With r²SCAN, we obtain for Zr₂MnIn (Pmma) a number of electrons in occupied 4d states per Zr atom of 3.2, an occupied Zr 4d band center relative to the Fermi level of -1.73 eV, a number of electrons in occupied 3d states per Mn atom of 5.5, an occupied Mn 3d band center relative to the Fermi level of -2.69 eV, a number of electrons in occupied 5s states per In atom of 1.1 and an occupied In 5s band center relative to the Fermi level of -6.12 eV.